Calculated properties

Within HSE06, C₇Si in R3m, rhombohedral is found to have a formation enthalpy of 0.36 eV atom⁻¹.
Within r²SCAN, BaCu2Sb2 in I4/mmm is found to have an occupation n_5p per Sb atom of 4.2 and a centroid of the occupied Sb 5p PDOS (EF = 0) of -3.26 eV.
Electrons in the conduction band of Ca₂W₃O₈ in Cm, monoclinic was studied in r2SCAN+U + SOC, where its (PF/τ)_max (300 K) equals 15 ×10¹⁰ W/(m K² s), its (PF/τ)_max (600 K) equals 20 ×10¹⁰ W/(m K² s) and its (PF/τ)_max (900 K) equals 19 ×10¹⁰ W/(m K² s).
In₂Se₃ in P-3m1, trigonal was studied in r2SCAN + SOC (remark: The undoped crystal's own electrons and holes change the coefficient by 10 μV/K or more up to 10¹⁸ per cm³ at 300 K, up to 10²⁰ at 600 K and up to 10²⁰ at 900 K, and the second set's often at heavier doping and lower temperature too. Those values, of which some even have their sign reversed, hang on the gap, and on giving electrons and holes the same relaxation time. r2SCAN usually makes a gap too narrow. HSE06 gives these bands a gap of 0.60 eV), where its thermoelectric power of the undoped crystal at 300 K with density-of-states scattering equals -498 uV/K, its thermoelectric power of the undoped crystal at 600 K with density-of-states scattering equals -267 uV/K and its thermoelectric power of the undoped crystal at 900 K with density-of-states scattering equals -195 uV/K.